r²SCAN gives Ba2Zn2Ge3 (space group C2/m) a calculated band gap of 0.00 eV.

r²SCAN gives Sr2MgZn (space group P4/mmm) an average volume per atom of 32.9 Å³ per atom.

r²SCAN predicts that a (110)-oriented surface of Th3In5 (space group Cmcm) (top layer In, then In and 2 Th) has a work function of 3.72 eV.

r2SCAN+rVV10 predicts that NpTe2 (space group P4/nmm) has a free-carrier plasma frequency of 4.42 eV, a root mean square (RMS) electron velocity on the Fermi surface of 10.7 ×10⁵ m/s, a product of electrical resistivity ρ and carrier mean free path λ of 28.5 ×10⁻¹⁶ Ω m², a lowest Drude plasma frequency of 0.74 eV, a largest intraband plasma frequency of 5.39 eV and a figure of merit ρλ along the optimal transport axis of 19.4 ×10⁻¹⁶ Ω m².

r2SCAN+D3(BJ) gives HfTiS2Se2 (space group Pm) an a of 6.206 Å, a b-axis lattice constant of 3.586 Å, a c of 11.96 Å, a D_calc of 5.598 g/cc, a mean NN distance of 2.498 Å and a conventional unit cell angle β of 90.12 °.

r2SCAN+U predicts that BaCaCuF6 (space group Imma) has an energy above hull (E_hull) of 64 meV/atom and a D_calc of 4.47 g/cc.

r²SCAN gives BaMgZnSb2 (space group P3m1) a r2SCAN electronic dielectric constant of 11.38.

r²SCAN predicts that Ca2Rh2B (space group C2/c) has a n(Rh 4d) per atom summed over filled states of 8.6, a band center ε_4d − EF of occupied Rh states of -2.54 eV, a n(B 2p) per atom summed over filled states of 2.4 and a band center ε_2p − EF of occupied B states of -3.89 eV.

HSE06 predicts that Sr7CaMnFe7O24 (space group R3m) has a calculated energy gap for one spin direction of 1.75 eV.

r²SCAN gives SrPd4Cu2Ga (space group R-3m) a nearest-neighbour Pd–Ga distance of 2.43 Å, a nearest-neighbour Pd–Cu distance of 2.52 Å and a nearest-neighbour Sr–Pd distance of 3.13 Å.

r2SCAN with HSE06 band edges predicts that As on S's site in CuPt2S4 (space group P2/m) (site 2n at 0.24 0.5 0.78, in the growth that favours it most) has a defect formation energy of the 0 charge state for EF at the valence band edge of 1.53 eV and a defect formation energy of the -1 charge state for EF at the valence band edge of 1.56 eV.

r2SCAN+U predicts that NiAmAtO6 (space group P312) has a calculated Eg (with SOC) of 0.09 eV.